Calculated properties

Within HSE06, orthorhombic Ti₃C (space group #65) is found to have a cell volume (Z = 2) of 114.7 Å³ and a volume per atom of 14.33 Å³. Within vdW-DF-cx, rhombohedral TlLaOF₂ (space group #166) is found to have a cell volume (hexagonal axes, 30 atoms) of 569.4 Å³. Within vdW-DF, hexagonal MoPt₃ (space group #194) is found to have a cell volume (Z = 2) of 129.3 Å³. Within PBEsol, cubic MgBe₃ (space group #221) is found to have a cell volume (Z = 1) of 45.00 Å³. Within PET-OMat-S (machine-learned potential), orthorhombic Ti₂PdPtGeSi (space group #25) is found to have a cell volume (6 atoms) of 104.2 Å³. Pb2NCl (space group R-3m) was studied in PBE, where its cell volume (hexagonal axes, 12 atoms) equals 278.1 Å³ and its volume per atom equals 23.17 Å³. Within PBEsol, trigonal ordered In₀.₅Ga₀.₅As (space group #156) is found to have a cell volume (8 atoms) of 203.7 Å³ and a volume per atom of 25.46 Å³. rhombohedral NiCrSe₂ (space group #160) was studied in r2SCAN, where its cell volume (hexagonal axes, Z = 3) equals 219.8 Å³.